Computed values

Formula & Space group & Theory & Result \\
\hline
Ag$_5$S$_2$F & Cm & DFT (r2SCAN) & Ag 4d orbital occupancy per atom 9.8; Ag 4d-band center vs. E$_F$ (occupied states) -3.70 eV; S 3p orbital occupancy per atom 4.9; S 3p-band center vs. E$_F$ (occupied states) -3.13 eV; F 2p orbital occupancy per atom 5.7; F 2p-band center vs. E$_F$ (occupied states) -3.74 eV \\
CuN$_4$S$_4$Cl$_2$ & Pnma & r2SCAN+rVV10 & Cl 3p orbital occupancy per atom 5.5; normalized first moment of the occupied Cl 3p projected density of states about the VBM -2.63 eV \\
Ca$_2$AuZn$_7$ & P$\bar{4}$m2 & DFT (r2SCAN) & Au 5d orbital occupancy per atom 9.8; Au 5d-band center vs. E$_F$ (occupied states) -4.93 eV; Zn 3d orbital occupancy per atom 10; Zn 3d-band center vs. E$_F$ (occupied states) -7.49 eV \\
Bi2TaO5F & Pca21 & DFT (r2SCAN) & O 2p orbital occupancy per atom 4.9; normalized first moment of the occupied O 2p projected density of states about the VBM -2.65 eV; F 2p orbital occupancy per atom 5.6; normalized first moment of the occupied F 2p projected density of states about the VBM -4.32 eV \\
HgFeCl2 & C2/m & r2SCAN+U+rVV10 & Hg 5d orbital occupancy per atom 10; normalized first moment of the occupied Hg 5d projected density of states about the VBM -5.17 eV; Fe 3d orbital occupancy per atom 6.2; normalized first moment of the occupied Fe 3d projected density of states about the VBM -5.42 eV; Cl 3p orbital occupancy per atom 5.6; normalized first moment of the occupied Cl 3p projected density of states about the VBM -4.87 eV \\
Ca$_2$PdPt$_3$Sn$_4$ & P$\bar{4}$m2 & DFT (r2SCAN) & Sn 5p orbital occupancy per atom 2.9; Sn 5p-band center vs. E$_F$ (occupied states) -3.37 eV \\
Ba$_2$Cu$_3$Zn & Fmmm & DFT (r2SCAN) & Ba 5p orbital occupancy per atom 6.0; Ba 5p-band center vs. E$_F$ (occupied states) -13.93 eV; Cu 3d orbital occupancy per atom 9.9; Cu 3d-band center vs. E$_F$ (occupied states) -2.91 eV; Zn 3d orbital occupancy per atom 10; Zn 3d-band center vs. E$_F$ (occupied states) -7.56 eV \\
C$_{16}$H$_{32}$N$_8$O$_4$PtS$_4$ & P$\bar{1}$ & r2SCAN+rVV10 & C 2p orbital occupancy per atom 2.6; normalized first moment of the occupied C 2p projected density of states about the VBM -6.38 eV; O 2p orbital occupancy per atom 4.7; normalized first moment of the occupied O 2p projected density of states about the VBM -4.15 eV; S 3p orbital occupancy per atom 4.3; normalized first moment of the occupied S 3p projected density of states about the VBM -3.18 eV \\
GaSn3 & Cmcm & DFT (r2SCAN) & Sn 5p orbital occupancy per atom 2.3; Sn 5p-band center vs. E$_F$ (occupied states) -3.11 eV \\
SrZnGaAl$_2$ & I4mm & DFT (r2SCAN) & Zn 3d orbital occupancy per atom 9.9; Zn 3d-band center vs. E$_F$ (occupied states) -7.70 eV; Ga 4s orbital occupancy per atom 1.2; Ga 4s-band center vs. E$_F$ (occupied states) -6.60 eV; Ga 4p orbital occupancy per atom 2.8; Ga 4p-band center vs. E$_F$ (occupied states) -2.71 eV \\
Ag4NiTeO6 & P-1 & r2SCAN+U & Ag 4d orbital occupancy per atom 9.8; normalized first moment of the occupied Ag 4d projected density of states about the VBM -2.91 eV; Ni 3d orbital occupancy per atom 8.2; normalized first moment of the occupied Ni 3d projected density of states about the VBM -2.95 eV; Te 5s orbital occupancy per atom 0.7; normalized first moment of the occupied Te 5s projected density of states about the VBM -10.52 eV \\
HfWMn & Imma & DFT (r2SCAN) & Hf 5d orbital occupancy per atom 3.1; Hf 5d-band center vs. E$_F$ (occupied states) -2.04 eV; W 5d orbital occupancy per atom 5.1; W 5d-band center vs. E$_F$ (occupied states) -2.52 eV; Mn 3d orbital occupancy per atom 5.8; Mn 3d-band center vs. E$_F$ (occupied states) -2.14 eV \\
Pt$_2$BiTe & P$\bar{3}$m1 & r2SCAN+rVV10 & Pt 5d orbital occupancy per atom 9.0; Pt 5d-band center vs. E$_F$ (occupied states) -3.29 eV; Bi 6s orbital occupancy per atom 1.8; Bi 6s-band center vs. E$_F$ (occupied states) -11.21 eV; Bi 6p orbital occupancy per atom 3.0; Bi 6p-band center vs. E$_F$ (occupied states) -3.99 eV \\
Ca$_4$GaSn$_3$ & Pmm2 & DFT (r2SCAN) & Sn 5p orbital occupancy per atom 3.6; Sn 5p-band center vs. E$_F$ (occupied states) -2.19 eV \\
Mg$_2$GeTe$_4$ & Pnma & r2SCAN+rVV10 & Ge 4s orbital occupancy per atom 1.4; normalized first moment of the occupied Ge 4s projected density of states about the VBM -9.25 eV; Ge 4p orbital occupancy per atom 2.4; Te 5s orbital occupancy per atom 1.8; normalized first moment of the occupied Te 5s projected density of states about the VBM -10.62 eV; Te 5p orbital occupancy per atom 4.8 \\
CsMnGa$_2$(PO$_4$)$_3$·2H$_2$O & C2/c & r2SCAN+U & Cs 5p orbital occupancy per atom 6.0; normalized first moment of the occupied Cs 5p projected density of states about the VBM -6.71 eV; Mn 3d orbital occupancy per atom 5.2; normalized first moment of the occupied Mn 3d projected density of states about the VBM -1.73 eV; Ga 4s orbital occupancy per atom 0.5; normalized first moment of the occupied Ga 4s projected density of states about the VBM -8.65 eV \\
Ag14AuTe & Amm2 & DFT (r2SCAN) & Te 5p orbital occupancy per atom 4.5; Te 5p-band center vs. E$_F$ (occupied states) -4.50 eV \\
Ba9Nb10O30 & P-1 & DFT (r2SCAN) & Ba 5p orbital occupancy per atom 5.9; Ba 5p-band center vs. E$_F$ (occupied states) -13.69 eV; Nb 4d orbital occupancy per atom 2.8; Nb 4d-band center vs. E$_F$ (occupied states) -5.31 eV; O 2p orbital occupancy per atom 5.0; O 2p-band center vs. E$_F$ (occupied states) -5.48 eV \\
Fr$_4$HgBi$_2$ & R$\bar{3}$m & r2SCAN+rVV10 & Hg 5d orbital occupancy per atom 9.9; normalized first moment of the occupied Hg 5d projected density of states about the VBM -7.14 eV; Bi 6s orbital occupancy per atom 1.9; normalized first moment of the occupied Bi 6s projected density of states about the VBM -9.87 eV; Bi 6p orbital occupancy per atom 4.5; normalized first moment of the occupied Bi 6p projected density of states about the VBM -0.75 eV \\
La6RuPd2 & P21/c & DFT (r2SCAN) & La 5d orbital occupancy per atom 2.1; La 5d-band center vs. E$_F$ (occupied states) -1.56 eV; La 4f orbital occupancy per atom 0.1; La 4f-band center vs. E$_F$ (occupied states) -1.82 eV; Ru 4d orbital occupancy per atom 7.4; Ru 4d-band center vs. E$_F$ (occupied states) -2.34 eV \\
Cs2NbI4F2 & I4/mmm & r2SCAN+rVV10 & Cs 5p orbital occupancy per atom 6.0; normalized first moment of the occupied Cs 5p projected density of states about the VBM -8.02 eV; Nb 4d orbital occupancy per atom 3.1; normalized first moment of the occupied Nb 4d projected density of states about the VBM -3.38 eV; I 5p orbital occupancy per atom 5.4; normalized first moment of the occupied I 5p projected density of states about the VBM -2.05 eV \\
RhPt$_3$Sb$_4$ & P2/m & DFT (r2SCAN) & Sb 5p orbital occupancy per atom 3.2; Sb 5p-band center vs. E$_F$ (occupied states) -4.25 eV \\
Y$_6$Ge$_2$Se$_3$S & C2/m & DFT (r2SCAN) & Y 4d orbital occupancy per atom 2.0; Ge 4s orbital occupancy per atom 1.3; Ge 4s-band center vs. E$_F$ (occupied states) -8.47 eV; Ge 4p orbital occupancy per atom 3.3; Ge 4p-band center vs. E$_F$ (occupied states) -1.99 eV; Se 4p orbital occupancy per atom 4.7 \\
CaCl$_2$·H$_2$O & Pnma & r2SCAN+rVV10 & O 2p orbital occupancy per atom 5.0; normalized first moment of the occupied O 2p projected density of states about the VBM -4.69 eV; H 1s orbital occupancy per atom 0.3; normalized first moment of the occupied H 1s projected density of states about the VBM -7.25 eV; Cl 3p orbital occupancy per atom 5.7; normalized first moment of the occupied Cl 3p projected density of states about the VBM -1.22 eV \\
Ba$_2$UAs$_3$ & C2/m & r2SCAN+rVV10 & Ba 5p orbital occupancy per atom 6.0; normalized first moment of the occupied Ba 5p projected density of states about the VBM -12.73 eV; U 6d orbital occupancy per atom 2.7; U 5f orbital occupancy per atom 2.8; normalized first moment of the occupied U 5f projected density of states about the VBM -0.47 eV; As 4s orbital occupancy per atom 1.6 \\
La$_2$Pt$_4$Sb$_3$As & P$\bar{4}$m2 & DFT (r2SCAN) & Sb 5s orbital occupancy per atom 1.6; Sb 5s-band center vs. E$_F$ (occupied states) -10.33 eV; Sb 5p orbital occupancy per atom 3.4; Sb 5p-band center vs. E$_F$ (occupied states) -4.20 eV; As 4s orbital occupancy per atom 1.7; As 4s-band center vs. E$_F$ (occupied states) -11.41 eV \\
C13H13CuN3O3 & P21 & r2SCAN+rVV10 & C 2p orbital occupancy per atom 2.8; normalized first moment of the occupied C 2p projected density of states about the VBM -5.26 eV; O 2p orbital occupancy per atom 4.8; normalized first moment of the occupied O 2p projected density of states about the VBM -4.54 eV \\
C$_{14}$H$_{10}$N$_6$O$_4$Zn & Cc & r2SCAN+rVV10 & Zn 3d orbital occupancy per atom 10; normalized first moment of the occupied Zn 3d projected density of states about the VBM -3.97 eV; C 2p orbital occupancy per atom 2.7; normalized first moment of the occupied C 2p projected density of states about the VBM -4.63 eV; O 2p orbital occupancy per atom 4.7; normalized first moment of the occupied O 2p projected density of states about the VBM -3.47 eV \\
Ba2NiTe2F2 & P-4m2 & DFT (r2SCAN) & Ba 5p orbital occupancy per atom 6.0; Ba 5p-band center vs. E$_F$ (occupied states) -13.06 eV; Ni 3d orbital occupancy per atom 8.9; Ni 3d-band center vs. E$_F$ (occupied states) -1.85 eV; Te 5s orbital occupancy per atom 1.8; Te 5s-band center vs. E$_F$ (occupied states) -10.89 eV \\
CaScNi$_2$Ge$_2$ & P$\bar{3}$m1 & DFT (r2SCAN) & Sc 3d orbital occupancy per atom 2.0; Sc 3d-band center vs. E$_F$ (occupied states) -2.36 eV; Ni 3d orbital occupancy per atom 8.9; Ni 3d-band center vs. E$_F$ (occupied states) -1.81 eV; Ge 4s orbital occupancy per atom 1.5; Ge 4s-band center vs. E$_F$ (occupied states) -8.83 eV \\
RhPd5 & Cmmm & DFT (r2SCAN) & Rh 4d orbital occupancy per atom 8.1; Rh 4d-band center vs. E$_F$ (occupied states) -2.51 eV; Pd 4d orbital occupancy per atom 9.2; Pd 4d-band center vs. E$_F$ (occupied states) -2.76 eV \\
NiAs-type MnBi & - & DFT (r2SCAN) & Mn 3d orbital occupancy per atom 5.5; Mn 3d-band center vs. E$_F$ (occupied states) -3.62 eV; Bi 6s orbital occupancy per atom 1.9; Bi 6s-band center vs. E$_F$ (occupied states) -11.27 eV; Bi 6p orbital occupancy per atom 3.8; Bi 6p-band center vs. E$_F$ (occupied states) -2.95 eV \\